Within r²SCAN+rVV10, Cd$_4$Te$_3$S (space group Pmm2) is found to have a mean Bader charge (Cd) of 0.69 e, a mean Bader charge (Te) of -0.61 e and a mean Bader charge (S) of -0.93 e.
Within r2SCAN, PdIr$_2$Mg$_6$ (space group P-3m1) is found to have a mean Bader charge (Mg) of 1.53 e, a mean Bader charge (Ir) of -3.78 e and a mean Bader charge (Pd) of -1.62 e.
Within r2SCAN, Ag$_4$LaSr (space group Immm) is found to have a mean Bader charge (Sr) of 1.39 e, a mean Bader charge (La) of 1.50 e and a mean Bader charge (Ag) of -0.72 e.
Within r2SCAN, InCu$_2$Ba$_2$ (space group C2/c) is found to have a mean Bader charge (Ba) of 1.08 e, a mean Bader charge (Cu) of -0.68 e and a mean Bader charge (In) of -0.81 e.
Within r2SCAN, Mg5RhCu (space group Cmcm) is found to have a mean Bader charge (Mg) of 1.42 e, a mean Bader charge (Rh) of -4.74 e and a mean Bader charge (Cu) of -2.35 e.
InAuSb (space group P3m1) was studied in r²SCAN+rVV10, where its mean Bader charge (Au) equals -0.77 e, its mean Bader charge (In) equals 0.61 e and its mean Bader charge (Sb) equals 0.15 e.
Within r²SCAN+rVV10, ZnC$_4$N$_2$F$_{18}$As$_2$ (space group P2$_1$/c) is found to have a mean Bader charge (Zn) of 1.53 e, a mean Bader charge (C) of 1.66 e, a mean Bader charge (As) of 3.26 e, a mean Bader charge (N) of -1.27 e and a mean Bader charge (F) of -0.68 e.
Within r²SCAN+U, MoSrF$_7$ (space group P2$_1$) is found to have a mean Bader charge (Sr) of 1.78 e, a mean Bader charge (Mo) of 2.99 e and a mean Bader charge (F) of -0.68 e.